DFT results

We ran PBE+U on Fe₅PO₈ [C2] and found that its unit-cell volume is 303.8 Å³ and its number of formula units Z is 2.
When NbWB₂ (niobium tungsten boride) [Pmc2₁] is calculated with DFT (LDA), the volume of the conventional unit cell is 84.55 Å³, the number of formula units Z is 2 and the volume per atom is 10.57 Å³.
When ScMnSi [P4/nmm] is calculated with DFT-PBEsol, the unit cell volume (Z = 2) is 93.10 Å³ and the volume per atom is 15.52 Å³.
We ran DFT (LDA) on Al₂TaC₃ (aluminum tantalum carbide) [P3̄m1] and found that its unit cell volume (Z = 1) is 60.10 Å³ and its volume per atom is 10.02 Å³.
When 3R-molybdenum(IV) selenide is calculated with GFN1-xTB (tight binding) (remark: doubtful: it relaxed to a cell whose proportions differ from the given one's by over 8%), the volume of the conventional unit cell (hexagonal axes, 9 atoms) is 181.5 Å³.
When RbBa₂SbO [P4/mmm] is calculated with MACE-MPA-0+D3(BJ) (machine-learned potential), the volume of the unit cell is 156.5 Å³ and the number of formula units Z is 1.
When the W-Mo compound WMo [Ama2] is calculated with PET-OMat-S (machine-learned potential), the unit-cell volume (16 atoms) is 259.7 Å³.
We ran DFT-r2SCAN on Ti6MnIn2 [P-62m] and found that its volume of the unit cell (Z = 1) is 161.8 Å³.
We ran MACE-MPA-0 (machine-learned potential) on the Sr-Ir-Cd compound Sr₂IrCd [Cm] and found that its unit cell volume (8 atoms) is 291.2 Å³.
When the Ru-Ni compound RuNi [P3̄m1] is calculated with DFT-PBEsol, the cell volume is 48.31 Å³ and the number of atoms in the cell is 4.
We ran DFT-r2SCAN on Ba₂₄PaZr₂TcO₃₂ [P4/mmm] and found that its cell volume is 1267 Å³, its number of formula units Z is 1 and its volume per atom is 21.12 Å³.
We ran DFT-r2SCAN on Co₄HfTaGe₄ (cobalt hafnium tantalum germanide) [Cmmm] and found that its unit cell volume (Z = 2) is 278.6 Å³ and its volume per atom is 13.93 Å³.
When WTeO₆ [P2₁/c] is calculated with DFT-r2SCAN, the unit-cell volume (Z = 2) is 197.1 Å³.
When RbAlTi₂O₆ (rubidium aluminum titanium oxide) [C2/m] is calculated with r2SCAN+rVV10, the volume of the conventional unit cell is 526.8 Å³ and the number of formula units Z is 4.
We ran DFT-HSE06 on LiAlS2 [R3m] and found that its unit cell volume (hexagonal axes) is 205.3 Å³ and its number of atoms in the cell is 12.
When Tl₂CdBr₄ (thallium cadmium bromide) [P2₁] is calculated with r2SCAN+rVV10, the unit cell volume is 476.4 Å³, the number of formula units Z is 2 and the volume per atom is 34.03 Å³.
When Cs2MgCd2Te4 [Ibam] is calculated with r2SCAN+rVV10, the volume of the unit cell (Z = 4) is 1355 Å³.
When AgTcCl6 [C2/m] is calculated with r2SCAN+rVV10, the unit cell volume is 381.4 Å³ and the number of atoms in the cell is 16.
We ran DFT-r2SCAN on CuAu6Zn3 [P21/m] and found that its volume of the conventional unit cell is 316.6 Å³ and its number of atoms in the cell is 20.
We ran DFT-PBEsol on Cd₂Pb₂PAs₃ [C2] and found that its cell volume V (16 atoms) is 459.7 Å³.
We ran r2SCAN+rVV10 on HfZrPtS₆ (hafnium zirconium platinum sulfide) [P3m1] and found that its volume of the unit cell is 191.6 Å³ and its number of formula units Z is 1.
When TiSiC₂ [P4̄m2] is calculated with DFT-PBEsol, the unit cell volume (Z = 1) is 46.68 Å³.
When the Ta-Co-Al-Bi compound Ta₂Co₂AlBi [I4̄2d] is calculated with DFT-r2SCAN, the volume of the unit cell (Z = 4) is 407.8 Å³.
We ran DFT-r2SCAN on PtTe2 [P-3m1] and found that its volume of the unit cell (3 atoms) is 78.22 Å³.
We ran EAM (force field) on TiPt3Ag2 [Cmmm] (remark: doubtful: it relaxed to a cell whose proportions differ from the given one's by over 8%) and found that its volume of the conventional unit cell is 187.1 Å³ and its number of formula units Z is 2.
We ran DFT (LDA) on CaBPO5 [P3221] and found that its unit cell volume is 246.0 Å³ and its number of formula units Z is 3.
When the K-Mg-Sn compound K₂MgSn [P6₃/mmc] is calculated with r2SCAN+rVV10, the unit cell volume (8 atoms) is 284.5 Å³.
We ran DFT (LDA) on orthorhombic silicon(IV) sulfide (remark: doubtful: it relaxed to a cell whose proportions differ from the given one's by over 8%) and found that its cell volume is 271.9 Å³ and its number of atoms in the cell is 12.
We ran DFT-PBE on CrAu2 [P6/mmm] and found that its unit cell volume is 52.23 Å³, its number of formula units Z is 1 and its volume per atom is 17.41 Å³.
We ran DFT-r2SCAN on W₄ReN₃ (tungsten rhenium nitride) [P3m1] and found that its unit cell volume is 91.84 Å³ and its number of atoms in the cell is 8.
When KInSe₂ (potassium indium selenide) [C2/c] is calculated with DFT-PBEsol, the volume of the conventional unit cell (64 atoms) is 2012 Å³ and the volume per atom is 31.44 Å³.
When BaTiP₂S₈ [P3̄] is calculated with DFT-PBEsol, the unit cell volume (Z = 1) is 253.1 Å³.